| compound | symmetry | functional | remark | result |
|---|---|---|---|---|
| NbSe<sub>3</sub>S<sub>8</sub> | C2, monoclinic | r2SCAN+D3(BJ) | - | volume of the conventional unit cell 531.3 Å³; number of atoms in the cell 24 |
| GdScO<sub>3</sub> | P-3m1, trigonal | PBE | - | volume of the conventional unit cell 256.6 Å³; number of atoms in the cell 20 |
| MnFe2Al3 | P4/mmm | PBEsol | - | volume of the conventional unit cell (6 atoms) 71.10 Å³; volume per atom 11.85 Å³ |
| ZnSn<sub>3</sub>O<sub>4</sub> | P4/mmm, tetragonal | rev-vdW-DF2 | - | volume of the conventional unit cell 134.8 Å³; number of formula units Z 1; volume per atom 16.85 Å³ |
| RuB<sub>4</sub> | Pnnm, orthorhombic | PBE | - | volume of the conventional unit cell 82.47 Å³; number of atoms in the cell 10 |
| NiAu<sub>4</sub>Cu<sub>3</sub> | Pmmm, orthorhombic | EAM (force field) | doubtful: it relaxed to a cell whose proportions differ from the given one's by over 8% | volume of the conventional unit cell 114.4 Å³; number of atoms in the cell 8 |
| PdNi<sub>6</sub>Ge<sub>4</sub> | P3m1, trigonal | PBEsol | - | volume of the conventional unit cell 140.1 Å³; number of formula units Z 1; volume per atom 12.74 Å³ |
| TaFe<sub>6</sub>In | P4/mmm, tetragonal | PBEsol | - | volume of the conventional unit cell 101.8 Å³; number of atoms in the cell 8; volume per atom 12.73 Å³ |
| Na | P6<sub>3</sub>/mmc, hexagonal | EAM (force field) | - | volume of the conventional unit cell 86.43 Å³; number of atoms in the cell 2 |
| TaW3 | Immm | r²SCAN | - | volume of the conventional unit cell 131.1 Å³; number of formula units Z 2 |
| Sc<sub>2</sub>TiN | Immm, orthorhombic | r2SCAN+rVV10 | - | volume of the conventional unit cell (8 atoms) 134.8 Å³ |
| AgCu2AsS4 | I-4 | r2SCAN+rVV10 | - | volume of the conventional unit cell 308.2 Å³; number of formula units Z 2; volume per atom 19.26 Å³ |
| Cs<sub>6</sub>TlSb<sub>3</sub> | P2<sub>1</sub>/m, monoclinic | r2SCAN+rVV10 | - | volume of the conventional unit cell (Z = 2) 910.0 Å³ |
| TiMo3CN | Imm2 | r²SCAN | - | volume of the conventional unit cell (12 atoms) 145.2 Å³ |
| fcc Ti | - | PW91 | - | volume of the conventional unit cell (4 atoms) 69.45 Å³ |
| Rb<sub>2</sub>CaHf<sub>8</sub>N<sub>12</sub> | C2/m, monoclinic | r²SCAN | - | volume of the conventional unit cell 676.2 Å³; number of atoms in the cell 46 |
| Cs<sub>2</sub>KRbS<sub>6</sub> | Cm, monoclinic | r²SCAN | - | volume of the conventional unit cell 637.6 Å³; number of formula units Z 2 |
| Si | C2/m | Stillinger-Weber (force field) | - | volume of the conventional unit cell (16 atoms) 338.1 Å³ |
| Rb2LiSb | F-43m | PBEsol | - | volume of the conventional unit cell (Z = 4) 524.9 Å³ |
| LaSc<sub>3</sub>H<sub>4</sub>I<sub>8</sub> | Imm2, orthorhombic | rVV10 | - | volume of the conventional unit cell (32 atoms) 821.5 Å³ |
| antifluorite Mg<sub>2</sub>Sn | - | MACE-MPA-0 (machine-learned potential) | - | volume of the conventional unit cell 310.9 Å³; number of formula units Z 4; volume per atom 25.91 Å³ |
| Mn<sub>2</sub>Co<sub>4</sub>GeSb | R-3m, rhombohedral | rVV10 | - | volume of the conventional unit cell (hexagonal axes, 24 atoms) 310.5 Å³ |
| monoclinic Cu2SiS3 | Cc | r²SCAN | - | volume of the conventional unit cell (Z = 4) 417.6 Å³ |
| SrPbAsI | Pmm2 | LDA | - | volume of the conventional unit cell 171.1 Å³; number of formula units Z 1 |